First-principles data

* trigonal Mg₂SrAs₂(0001) surface (space group #164), top layer Mg, then As: r2SCAN+rVV10 tensile surface stress τ averaged over in-plane directions 0.8 N/m